Simulation summary

amorphous Ge40As25S35; r²SCAN (remark: a learned potential made the glass); total dielectric constant (electronic + ionic): 16.915
amorphous B42C34N24 at 2.970 g/cm³; r²SCAN (remark: a learned potential made the glass); total dielectric constant (electronic + ionic): 10.1
a-Sn0.41Zn0.4Al0.19O1.505; r²SCAN (remark: a learned potential made the glass); total dielectric constant (electronic + ionic): 13.973
a-Si0.63Ge0.27Na0.1O1.85; r²SCAN (remark: a learned potential made the glass); total dielectric constant (electronic + ionic): 5.07
a-Al0.58Si0.3Hf0.12O1.71; r²SCAN (remark: a learned potential made the glass); total dielectric constant (electronic + ionic): 8.098
a-Ti0.43Nb0.36Ta0.21O2.285; r²SCAN (remark: a learned potential made the glass); total dielectric constant (electronic + ionic): 26.797
a-Hf0.66Si0.34O2; r²SCAN (remark: a learned potential made the glass); total dielectric constant (electronic + ionic): 11.991
a-SiMgOxNy (Si:Mg = 64:36, O:N = 66:34); r²SCAN (remark: a learned potential made the glass); total dielectric constant (electronic + ionic): 7.742
a-Si–H (64 at.% Si and 36 at.% H, mass density 1.839 g cm⁻³); r²SCAN (remark: a learned potential made the glass); total dielectric constant (electronic + ionic): 9.117